Simulation summary

Compound; Space group; Case; Theory; Remark; Result
Ba2AuAg3Ge4; P-4m2, no. 115; at 3 GPa; r²SCAN; -; electronic DOS in a window of about ±0.2 eV centered on the Fermi energy 0.443 states/eV per atom
Pt2AgAu; P2/m, no. 10; (001) biaxial strain, ε = +2%; HSE06; -; "electronic DOS in a window of about ±0.2 eV centered on the Fermi energy 0.353 states/eV per atom; average Fermi velocity 7.949 10⁵ m/s; half-trace of the in-plane stress tensor (compression negative) 5.113 GPa"
Sc2PdCu2(1 0 0); P4/mbm, no. 127; 13.7 Å thick layer; HSEsol; -; electronic DOS in a window of about ±0.2 eV centered on the Fermi energy 0.529 states/eV per atom
ordered Hf0.75Ti0.25N; I4/mmm, no. 139; -; r2SCAN+SOC; -; electronic DOS in a window of about ±0.2 eV centered on the Fermi energy 0.346 states/eV per atom
AuPd3; Cmmm, no. 65; at 1.5 GPa; GGA-PBEsol; -; "electronic DOS in a window of about ±0.2 eV centered on the Fermi energy 1.480 states/eV per atom; average Fermi velocity 2.783 10⁵ m/s"
Hf2WTiC4; R3m; (11-20) surface, 6.3 Å film; r2SCAN+SOC; -; electronic DOS in a window of about ±0.2 eV centered on the Fermi energy 0.349 states/eV per atom
V4AgGaC2; P-6m2; -; WC; -; electronic DOS in a window of about ±0.2 eV centered on the Fermi energy 0.525 states/eV per atom
Y2Pd2Ga(1 0 1); P4/mbm, no. 127; 11.5 Å thick layer; HSE06; -; electronic DOS in a window of about ±0.2 eV centered on the Fermi energy 0.483 states/eV per atom
TmAu2; I4/mmm; (001) surface, 9.0 Å film; r²SCAN; -; "electronic DOS in a window of about ±0.2 eV centered on the Fermi energy 1.292 states/eV per atom; spin polarization near the Fermi level -66.53 %; largest on-site spin moment 1.479 μ_B"
B32 lithium aluminide; -; (110) biaxial strain, ε = +1.5%; GGA-PBEsol; -; "electronic DOS in a window of about ±0.2 eV centered on the Fermi energy 0.198 states/eV per atom; average Fermi velocity 5.498 10⁵ m/s; directionally averaged bare plasma frequency 3.116 eV; orientation-averaged ρλ product 30.89 10⁻¹⁶ Ω m²; E(ε) − E(0) 2.479 meV/atom; half-trace of the in-plane stress tensor (compression negative) 1.722 GPa"
NbMoAl6; P4/mmm, no. 123; uniaxially strained by -1.5% along [001]; r2SCAN+SOC; -; "electronic DOS in a window of about ±0.2 eV centered on the Fermi energy 0.437 states/eV per atom; E(ε) − E(0) 2.637 meV/atom; uniaxial stress (tension positive) -3.690 GPa"
AuNiSn2; P3m1, no. 156; using the AuNiIn2 cell parameters; GGA-PBEsol; -; electronic DOS in a window of about ±0.2 eV centered on the Fermi energy 0.451 states/eV per atom
MnFeSi2; P21; (100) surface, 8.9 Å film; r²SCAN; -; "electronic DOS in a window of about ±0.2 eV centered on the Fermi energy 0.568 states/eV per atom; spin polarization near the Fermi level -37.40 %; largest on-site spin moment 3.253 μ_B"
CaCrMnP2; I-4m2, no. 119; -; r²SCAN; doubtful: it relaxed to a cell whose proportions differ from the given one's by over 8%; "electronic DOS in a window of about ±0.2 eV centered on the Fermi energy 0.502 states/eV per atom; spin polarization near the Fermi level -28.19 %; Voigt–Reuss–Hill shear modulus 45.20 GPa; isotropic Young's modulus in the Voigt–Reuss–Hill (VRH) scheme 110.7 GPa; C11 177.4 GPa; C12 64.54 GPa"
PtGeSi; P-62m, no. 189; -; vdW-DF3-opt1; -; electronic DOS in a window of about ±0.2 eV centered on the Fermi energy 0.347 states/eV per atom
Nb5Cu; Cmmm, no. 65; -; WC; -; electronic DOS in a window of about ±0.2 eV centered on the Fermi energy 1.087 states/eV per atom